DFT results

- La4Pd4Sr (space group I4/m, #87): r²SCAN Fermi-level density of states 0.62 per eV per atom